compound; space group; functional; unit cell volume [Å³]; number of formula units Z
Cu2InAlSe4; P-3m1, no. 164; DFT (r2SCAN); 193.0; 1
TiVInC; P-3m1, no. 164; DFT (r2SCAN); 113.1; 2